DFT results

Calculations on the CuGd(100) surface (space group Pm-3m) (top layer Gd, then Cu) with r2SCAN yield a vacuum work function of 3.21 eV.
With r2SCAN, we obtain for the UB12(100) surface (space group Fm-3m) (top layer UB4, then 4 B) a vacuum work function of 3.78 eV. In the lab, UB12 (Fm-3m) shows a work function of 2.96 eV (298 K).
Calculations on the Cu5Pd2(31-2) surface (space group C2/c) with r2SCAN yield a vacuum work function of 4.77 eV.
With r2SCAN, we obtain for the (001) surface of Mg2Ag (space group I4/mmm) a vacuum work function of 3.30 eV.
With r2SCAN, we obtain for the Ni2SrAs2(001) surface (space group I4/mmm) (top layer a half layer of Sr, then As) a vacuum work function of 1.94 eV.
Calculations on the AlV5C2(010) surface (space group Immm) with r2SCAN yield a vacuum work function of 3.64 eV.
Calculations on the ZnCu2Au(110) surface (space group Pmmm) (4.4 Å film) with r2SCAN+SOC (remark: doubtful) yield a vacuum work function of 4.72 eV.
With r2SCAN, we obtain for the Pd2SrSi2(001) surface (space group I4/mmm) a vacuum work function of 1.62 eV.